Computed values

* Rb$_4$ScPa$_3$Te$_8$ (space group R$\bar{3}$m, no. 166): r²SCAN+rVV10 unit cell volume (hexagonal axes, 48 atoms) 1741 Å³
* InAlPSb (space group R3m): PET-OMat-S (machine-learned potential) unit cell volume (hexagonal axes) 676.0 Å³, number of formula units Z 6